[r2SCAN+rVV10 with HSE06 band edges] Ag2InGaSe4 [I-4, #82], silver-on-indium antisite defect (Ag_In), growth conditions most conducive to defect formation (remark: further charges may be stable): defect formation energy with EF halfway between the VBM and CBM = 0.96 eV
[r2SCAN + SOC] RbMo3Se3 [P63/m] (remark: The undoped crystal's own electrons and holes change the coefficient by 10 μV/K or more up to 10²⁰ per cm³ at 300 K, up to 10²⁰ at 600 K and up to 10²⁰ at 900 K, and the second set's often at heavier doping and lower temperature too. Those values, of which some even have their sign reversed, hang on the gap, and on giving electrons and holes the same relaxation time. r2SCAN can close a real gap. HSE06 gives these bands no gap): thermoelectric power of the undoped crystal parallel to the a axis at room temperature = 12 μV K⁻¹, thermoelectric power of the undoped crystal parallel to the a axis at 600 K = -170 μV K⁻¹, thermoelectric power of the undoped crystal parallel to the a axis at 900 K = -242 μV K⁻¹, Sc (undoped, 300 K) = -1 μV K⁻¹, Sc (undoped, 600 K) = -2 μV K⁻¹, Sc (undoped, 900 K) = -7 μV K⁻¹
[r²SCAN] BiSc2OsO8 [Cmmm]: net spin moment = 0.00 Bohr magnetons per atom
[r²SCAN] Ti3V2Hf3 [Immm, #71], pressurized to 4 GPa: cell length a = 3.295 angstrom, b = 4.558 angstrom, lattice constant c = 18.54 angstrom, D_calc = 9.312 g/cc, average distance from each atom to its closest neighbor = 2.682 angstrom, shortest Ti–neighbor distance in the first coordination shell = 2.592 angstrom
[r²SCAN] Y6NiS5 [C2/m, #12]: main component Vzz of the EFG tensor at Ni = 1.77 ×10²¹ V/m², EFG asymmetry (Ni) = 0.95, abs(CQ) for Ni = 6.94 MHz, highest nuclear quadrupole resonance frequency of nickel = 3.96 MHz
[r²SCAN] Sc2Pt5Al [Pbam, #55]: main component Vzz of the EFG tensor at Sc = -0.97 ×10²¹ V/m², EFG asymmetry (Sc) = 0.17, abs(CQ) for Sc = 5.18 MHz, highest nuclear quadrupole resonance frequency of scandium = 1.11 MHz, main component Vzz of the EFG tensor at Al = 1.49 ×10²¹ V/m², EFG asymmetry (Al) = 0.90
[r2SCAN+U] Na9ZnMn2O3F9 [R3m, #160]: E_f = -2.67 eV/atom
[HSE06+D3(BJ)] In3Ga5Se5S3 [P3m1, #156], +0.75% biaxial strain parallel to (0001): lowest optical phonon frequency at Γ (imaginary shown as negative) = 15.82 cm^-1